Computed values

When AgTh2Nb3O12 [C2/c] is calculated with r²SCAN, the unit cell volume (Z = 4) is 967.0 Å³.
We ran r2SCAN+U on Li6Ni5O5F6 [I4/mmm] and found that its unit cell volume is 383.7 Å³, its number of atoms in the cell is 44 and its volume per atom is 8.720 Å³.
We ran RPBE on TiPtSi [F-43m] and found that its conventional cell volume is 208.4 Å³ and its number of formula units Z is 4.
We ran PET-OMat-S (machine-learned potential) on Cs2Be2Br3Cl3 [P1] and found that its volume of the unit cell is 342.4 Å³ and its number of formula units Z is 1.
We ran GGA-PBEsol on AuNi3In2 [P-6m2] and found that its cell volume V is 97.66 Å³, its number of atoms in the cell is 6 and its volume per atom is 16.28 Å³.
We ran HSE on TiNb3Cu2Al6 [R3m] and found that its volume of the conventional unit cell (hexagonal axes, Z = 3) is 541.9 Å³ and its volume per atom is 15.05 Å³.
We ran r2SCAN+rVV10 on GeSb4S4 [P-3m1] and found that its unit-cell volume (Z = 1) is 230.0 Å³.
When HfZrTi2N4 [I-4m2] is calculated with GGA-PBEsol, the volume of the unit cell (16 atoms) is 168.8 Å³.
We ran GGA-PBEsol on Hf3TiC2Te2 [P-3m1] and found that its unit-cell volume is 264.1 Å³ and its number of formula units Z is 2.
When Y8CoAg2 [C2/m] is calculated with MS-B86bl, the cell volume V (Z = 2) is 596.7 Å³.
When IrPtSi [F-43m] is calculated with PET-OMAD-S (machine-learned potential), the cell volume (12 atoms) is 176.9 Å³ and the volume per atom is 14.74 Å³.
When YSH [P-6m2] is calculated with SCAN+rVV10, the unit cell volume is 45.03 Å³ and the number of atoms in the cell is 3.
When BTiN2Cl [I-4m2] is calculated with PET-MAD-S 1.6 (machine-learned potential), the volume of the conventional unit cell (Z = 2) is 121.2 Å³.
We ran r²SCAN on SrAl2 [P4/nmm] and found that its volume of the conventional unit cell is 157.6 Å³, its number of formula units Z is 2 and its volume per atom is 26.26 Å³.
We ran r2SCAN+rVV10 on K3TlPt2Te4 [C2] and found that its volume of the conventional unit cell (Z = 2) is 627.6 Å³.
We ran r²SCAN on Pd2Sn [Pnma] and found that its cell volume (Z = 4) is 201.7 Å³.